Computed values

r²SCAN+rVV10 predicts that amorphous Hf0.59Nb0.23Al0.18O2.025 (remark: a learned potential made the glass) has a phonon entropy Sph (T = 300 K) of 2.24 k_B per atom and an E_ZPE of 72.6 meV atom⁻¹.
r²SCAN+rVV10 gives amorphous Si0.81N0.19 (2.513 g/cc) (remark: a learned potential made the glass) a phonon entropy Sph (T = 300 K) of 2.09 k_B per atom and an E_ZPE of 73.4 meV atom⁻¹.
r²SCAN+rVV10 gives amorphous In14Se19Si29Te38 (remark: a learned potential made the glass) a phonon entropy Sph (T = 300 K) of 4.87 k_B per atom and an E_ZPE of 31.2 meV atom⁻¹.
r²SCAN+rVV10 predicts that amorphous La0.41Ti0.32Hf0.27O1.795 (remark: a learned potential made the glass) has a phonon entropy Sph (T = 300 K) of 2.61 k_B per atom and an E_ZPE of 63.5 meV atom⁻¹.
r²SCAN+rVV10 predicts that amorphous Hf0.6Y0.16Zr0.16Mg0.08O1.84 (remark: a learned potential made the glass) has a phonon entropy Sph (T = 300 K) of 2.42 k_B per atom and an E_ZPE of 66.5 meV atom⁻¹.
r²SCAN+rVV10 gives amorphous Si78H12O10 at 2.380 g/cm³ (remark: a learned potential made the glass) a phonon entropy Sph (T = 300 K) of 2.16 k_B per atom and an E_ZPE of 83.1 meV atom⁻¹.
r²SCAN+rVV10 gives amorphous In0.71Ga0.16Mg0.13O1.435 (remark: a learned potential made the glass) a phonon entropy Sph (T = 300 K) of 2.57 k_B per atom and an E_ZPE of 62.5 meV atom⁻¹.
r2SCAN gives amorphous B13Co15Fe72 (remark: a learned potential made the glass) a phonon entropy Sph (T = 300 K) of 3.19 k_B per atom and an E_ZPE of 44.7 meV atom⁻¹.
r²SCAN+rVV10 gives amorphous As37Sb22Te41 (remark: a learned potential made the glass) a phonon entropy Sph (T = 300 K) of 5.56 k_B per atom and an E_ZPE of 21.0 meV atom⁻¹.
r²SCAN+rVV10 predicts that amorphous Sb36As28Se36 (remark: a learned potential made the glass) has a phonon entropy Sph (T = 300 K) of 5.24 k_B per atom and an E_ZPE of 23.0 meV atom⁻¹.
r²SCAN+rVV10 gives amorphous Al0.62Ba0.2Si0.18OxNy (N/(N+O) = 0.34) (remark: a learned potential made the glass) a phonon entropy Sph (T = 300 K) of 1.94 k_B per atom and an E_ZPE of 86.7 meV atom⁻¹.
r²SCAN+rVV10 predicts that amorphous Sb59Se41 (remark: a learned potential made the glass) has a phonon entropy Sph (T = 300 K) of 5.59 k_B per atom and an E_ZPE of 20.3 meV atom⁻¹.